Q: What does r2SCAN+U give for triclinic F4 Ni1 Sn1 in P-1?
A: The specific heat at constant volume at 298 K is 0.519 J/g·K.

Q: What does DFT-r2SCAN give for cubic Li1 Nb1 Rh1 Tl1 in F-43m?
A: The hole effective mass (harmonic mean over directions) is 0.318 m_0.

Q: What does r2SCAN shifted to the HSE06 gap give for tetragonal terbium orthothiophosphate in I41/acd?
A: The refractive index at 589 nm (E ⊥ c) is 2.45 and the index of refraction along c at a wavelength of 589 nm is 2.51.

Q: What does DFT-r2SCAN give for orthorhombic Ca1 N6 Ta4 in Cmcm?
A: The CIELAB lightness L* is 75, the CIELAB a* is 3, the yellowness (b*) is 18 and the chroma (C*ab) is 19.

Experimentally, BaC2 (I4/mmm) has a = 4.4, c = 7.04 Å (CaC2 type).
Q: What does HSE06+D3 give for tetragonal barium dicarbide in I4/mmm?
A: The a is 4.315 Å and the cell parameter along the c axis is 7.160 Å.

Q: What does r2SCAN+rVV10 give for C14H16N4S2Si in P-1?
A: The formation energy is -0.06 eV/atom.

Q: What does DFT-HSE06 give for tetragonal N1 Nb1 O2 Sr1 in I4cm (uniaxial strain ε = +0.5% along [110])?
A: The avg. transverse strain εT is -0.178 %.

Q: What does DFT-r2SCAN give for monoclinic F7 Y1 Zr1 in P21?
A: The formation energy is -4.22 eV/atom.

Task: estimate the MS-B86bl result for Ni2CuIn in Fm-3m.
Answer: formation energy -0.04 eV/atom

Task: estimate the r2SCAN with HSE06 band edges result for manganese substituting for tin (Mn(Sn)) in cubic Bi12 O20 Sn1 in I23 (remark: Its formation energy is below zero at every Fermi level, so either the crystal takes up this defect in bulk, or a competing phase that would limit it isn't listed).
Answer: ZPL for capture of a valence-band hole (initial charge state -2) 2.19 eV, lattice relaxation energy for hole capture by the -2 charge state 1.20 eV, mean phonon energy Eph for capture of a hole by the -2 charge state 41 meV, Huang–Rhys factor S (lower bound, hole capture, q = -2) 29.4, classical barrier ΔEb for non-radiative hole capture in the -2 charge state 0.20 eV and PL peak position for radiative hole capture by the -2 charge state 0.99 eV

Task: estimate the r2SCAN with hybrid band edges result for a-SiO2 on an InGaP2 substrate (remark: a learned potential made the glass; this method failed its lab check).
Answer: conduction band offset (CBO, barrier for electrons) 3.939 eV and valence band offset (VBO, barrier for holes) 4.15 eV

Task: estimate the DFT-r2SCAN result for hexagonal B1 Dy3 O9 W1 in P63 (remark: signs depend on the cell's orientation).
Answer: piezoelectric charge coefficient d14 -4.2 pC/N, piezoelectric charge coefficient d15 10.8 pC/N, piezoelectric charge coefficient d31 0.6 pC/N and piezoelectric charge coefficient d33 1.3 pC/N

Q: What does HSE06+D3(BJ) give for triclinic Hf1 Se2 Te6 Ti1 V2 in P1?
A: The total magnetic moment per atom is 0.26 μB/atom.

Q: What does vdW-DF-C09 give for Ca4Zn3CdSi4 in Imm2?
A: The calculated VBM–CBM gap is 0.00 eV.

Q: What does r2SCAN+rVV10 give for rhombohedral Cd1 Hg1 Te2 (11-20) in R3m (Cd1 Hg1 Te2-terminated, with Cd1 Hg1 Te2 beneath)?
A: The γ_surf is 0.31 J/m².

Q: What does DFT-r2SCAN give for monoclinic K1 Li1 Mg1 O2 in C2/m?
A: The me* (14° from c*) is 0.46 m_0, the conduction-band effective mass at 14° from the a axis is 0.47 m_0 and the effective electron mass in the b direction is 0.48 m_0.

Q: What does r2SCAN+U give for monoclinic Cs2 F6 Li1 Ni1 in C2/m?
A: The Cs-site Vzz is 5.14 ×10²¹ V/m², the asymmetry parameter η of the Cs EFG tensor is 0.34, the Cs quadrupolar coupling magnitude is 0.426 MHz, the highest Cs NQR frequency is 0.090 MHz, the Li-site Vzz is 0.126 ×10²¹ V/m² and the asymmetry parameter η of the Li EFG tensor is 0.56.

Task: estimate the DFT-r2SCAN result for SrTiGeO5 in P21/c.
Answer: electron Fröhlich coupling constant 3.31, polaron binding energy E_pol (electron) 264 meV, hole polaron coupling constant (Froehlich alpha) 5.50, binding energy E_pol of a hole polaron 460 meV and average LO phonon energy 77 meV

Q: What does DFT-r2SCAN give for amorphous Ti59Zr24Co17 (remark: a learned potential made the glass; this method failed its lab check)?
A: The phonon contribution to the thermal conductivity at 300 K is 0.73 W/m·K.

Q: What does r2SCAN+rVV10 give for monoclinic Ba2 P4 Sr1 Zn2 in C2/m?
A: The shear modulus of elasticity is 34.1 GPa, the tensile modulus is 85.1 GPa, the Poisson ratio (ν) is 0.25, the density is 4.66 g/cc, the hydrostatic bulk modulus is 55.5 GPa and the AU is 0.38.

Q: What does r2SCAN+rVV10 give for orthorhombic F6 K6 Nb1 O6 Ta1 Tl2 in Amm2?
A: The formation energy is -2.72 eV/atom.

Task: estimate the DFT-r2SCAN result for orthorhombic Au1 Ca1 Ga1 in Imm2.
Answer: ε″ (interband, 0.5 eV) 36, ε″ (interband, 0.75 eV) 19, ε″ (interband, 1 eV) 20, ε″ (interband, 1.25 eV) 32, ε″ (interband, 1.5 eV) 27 and ε″ (interband, 2 eV) 19

Task: estimate the r2SCAN+SOC result for orthorhombic As1 Au1 Se1 in Pca21 (remark: The undoped crystal's own electrons and holes change the coefficient by 10 μV/K or more up to 10¹⁹ per cm³ at 600 K and up to 10¹⁹ at 900 K, and the second set's often at heavier doping and lower temperature too. Those values, of which some even have their sign reversed, hang on the gap, and on giving electrons and holes the same relaxation time. r2SCAN usually makes a gap too narrow. HSE06 gives these bands a gap of 0.71 eV).
Answer: intrinsic c-axis thermopower at 300 K -372 μV/K, intrinsic c-axis thermopower at 600 K -202 μV/K and intrinsic c-axis thermopower at 900 K -136 μV/K

Task: estimate the r2SCAN+rVV10 and r2SCAN result for Sr2GeP2 in P21/c.
Answer: electron Fröhlich coupling constant 0.766, polaron binding energy E_pol (electron) 22 meV, electron polaron mass 0.59 m_0, hole polaron coupling constant (Froehlich alpha) 0.965, binding energy E_pol of a hole polaron 28 meV and polaron effective mass mp* (holes) 1.2 m_0